Ba2Pb3O8 (space group No. 12) / r2SCAN / magnetic moment 0.00 μB per formula unit
InAsSe3 (space group P63mc) / r2SCAN+rVV10 / magnetic moment 0.00 μB per formula unit